DFT results

At the DFT-PBE level, AgAuS (space group Cmcm, orthorhombic) (remark: doubtful: it relaxed to a cell whose proportions differ from the given one's by over 8%) shows a unit cell volume of 281.3 Å³ and a number of atoms in the cell of 12.
According to DFT (r2SCAN), Ba4Sm2Cu2O9 (space group P-4n2, tetragonal) has a unit-cell volume of 547.1 Å³, a number of formula units Z of 2 and a volume per atom of 16.09 Å³.
According to DFT-PBE, In4SbP3 (space group P-43m, cubic) has a conventional cell volume (8 atoms) of 230.4 Å³.
According to DFT-PBEsol, CaFe5 (space group P6/mmm, hexagonal) has a volume of the conventional unit cell (6 atoms) of 81.39 Å³.
At the r2SCAN+rVV10 level, Ta3Ni4 (space group I4/mmm, tetragonal) shows a cell volume V of 189.7 Å³ and a number of formula units Z of 2.
At the GFN1-xTB (tight binding) level, AlGa3PAs2Sb (space group P1, triclinic) shows a conventional cell volume of 192.7 Å³ and a number of atoms in the cell of 8.
At the DFT (r2SCAN) level, NaSn2 (space group I4/mmm, tetragonal) shows a volume of the conventional unit cell (Z = 2) of 166.2 Å³.
At the DFT-PBE level, C40 niobium disilicide (space group P6422, hexagonal) shows a cell volume V of 133.2 Å³ and a number of atoms in the cell of 9.
At the r2SCAN+rVV10 level, sodium aluminum iodide (space group Pnma, orthorhombic) shows a unit cell volume of 950.6 Å³, a number of atoms in the cell of 24 and a volume per atom of 39.61 Å³.
According to PET-OMat-S (machine-learned potential), PtNiGeSi (space group Pm, monoclinic) has a unit-cell volume (Z = 2) of 116.3 Å³.
According to MEAM (force field), MnNi3 (space group P63/mmc, hexagonal) has a unit-cell volume (Z = 2) of 90.64 Å³.
According to DFT (r2SCAN), Ni2RhPdGe2 (space group P4mm, tetragonal) has a unit cell volume (6 atoms) of 78.96 Å³.
According to r2SCAN+rVV10, Ba2GeP2 (space group P21/c, monoclinic) has a unit cell volume (Z = 4) of 588.2 Å³.
According to DFT-PBEsol, CoRhNi4Al8 (space group P2/m, monoclinic) has a conventional cell volume of 183.7 Å³ and a number of formula units Z of 1.
According to r2SCAN+D3(BJ)-ATM, Ca2RhCuN (space group P4/mmm, tetragonal) has a unit cell volume (5 atoms) of 91.30 Å³.
At the MACE-MPA-0 (machine-learned potential) level, ZrCuSiP (space group P4/nmm, tetragonal) shows a unit cell volume of 122.1 Å³ and a number of atoms in the cell of 8.